Calculated properties

| Compound | Theory | net change in energy since the start [eV] |
|---|---|---|
| Si: silicon with 1 Pt and 3 H added, in charge state +1, structure 5f8b08 | PBEsol | -0.23 |